Computed values

orthorhombic EuH$_{2}$P$_{2}$O$_{5}$ (space group Amm2, #38) | r2SCAN+rVV10 | unit-cell volume 265.8 Å³ | number of atoms in the cell 20
hexagonal intermetallic ScNiGa (space group P6$_{3}$/mmc, #194) | SG4 | unit cell volume (6 atoms) 91.66 Å³
tetragonal Pt$_{10}$CdSbSi$_{2}$ (space group I4/mmm, #139) | DFT-HSE06 | volume of the unit cell (Z = 2) 442.4 Å³ | volume per atom 15.80 Å³
monoclinic zirconium titanium nitride (Zr$_{3}$TiN) (space group C2/m, #12) | PET-OMat-S (machine-learned potential) | unit cell volume 367.2 Å³ | number of atoms in the cell 20
tetragonal ordered ZnS$_{0.75}$Te$_{0.25}$ (space group I$\bar{4}$2m, #121) | r2SCAN+D4 | unit cell volume 341.5 Å³ | number of atoms in the cell 16
tetragonal intermetallic Ti$_{2}$TaRu$_{3}$ (space group P4/mmm, #123) | DFT-PBE | unit cell volume (Z = 1) 90.25 Å³
hexagonal hafnium aluminum carbide (Hf$_{2}$Al$_{3}$C$_{4}$) (space group P6$_{3}$/mmc, #194) | DFT-r2SCAN | volume of the conventional unit cell (Z = 2) 211.1 Å³
monoclinic rubidium yttrium telluride (RbY$_{5}$Te$_{14}$) (space group P2$_{1}$/m, #11) | r2SCAN+rVV10 | unit cell volume 1298 Å³ | number of formula units Z 2
trigonal intermetallic TaWNb (space group P3m1, #156) | PET-OMat-S (machine-learned potential) | cell volume 54.11 Å³ | number of formula units Z 1
Hf3NbC2N2 (space group Cm) | PET-MAD-S 1.6 (machine-learned potential) | cell volume (Z = 2) 189.4 Å³
tetragonal CdZnSi$_{2}$As$_{4}$ (space group I$\bar{4}$2m, #121) | DFT-r2SCAN | volume of the unit cell 362.9 Å³ | number of formula units Z 2
FrEuI3 (space group Cmcm) | r2SCAN+rVV10 | cell volume V (Z = 4) 928.4 Å³
cubic intermetallic Ta$_{2}$WMn (space group Fm$\bar{3}$m, #225) | DFT-PBEsol | conventional cell volume 244.8 Å³ | number of atoms in the cell 16 | volume per atom 15.30 Å³
trigonal Cd$_{3}$MgZn$_{2}$S$_{4}$Se$_{2}$ (space group P3m1, #156) | DFT (LDA) | unit cell volume 278.3 Å³ | number of atoms in the cell 12
Cd4SSe2Te (space group P-4m2) | MACE-MPA-0+D3(BJ) (machine-learned potential) | volume of the conventional unit cell 234.8 Å³ | number of formula units Z 1
monoclinic intermetallic IrAl$_{3}$ (space group P2/c, #13) | PET-OMat-S (machine-learned potential) | unit-cell volume 118.1 Å³ | number of formula units Z 2